Computed values

## BaPaZnP3 (P21/m)
r²SCAN+rVV10 shifted to the HSE06 gap results
refractive index at 589 nm (at 26° from c): 3.53
refractive index at 589 nm (along b): 4.53
refractive index at 589 nm (at 41° from a): 4.41

## Al8Sr3Zn3 (Immm)
DFT-r2SCAN results
bulk modulus: 55 GPa

## CsSbH2Br8 (P-1), 121Sb Mössbauer spectrum
r²SCAN+rVV10 results
isomer shift against InSb (Sb): 2.71 mm/s
quadrupole coupling (Sb): 1.04 mm/s
field gradient Vzz (Sb): -2.38 ×10²¹ V/m²
field gradient's asymmetry (Sb): 0.54

## BrCuHgSe (Pmma)
r²SCAN+rVV10 results
electron mass (along a): 0.24 m_e
electron mass (along c): 0.37 m_e
electron mass (along b): 0.59 m_e

## Prussian blue analogue C6FeK2N6Ni
DFT-r2SCAN results
site moments (Ni): 1.68 μB
site moments (N): 0.03 μB

## CoGaNbNi (F-43m)
DFT-r2SCAN results
largest spin moment within a sphere: 1.45 μB

## Nb2Tl (I4/mmm)
DFT-HSE06 results
remark: without LO-TO splitting
highest zone-center phonon: 219 cm-1

## PdGa6Ge2 (P-62m)
DFT-r2SCAN results
quadrupole coupling size (Ge): 18.0 MHz
highest NQR line (Ge): 2.99 MHz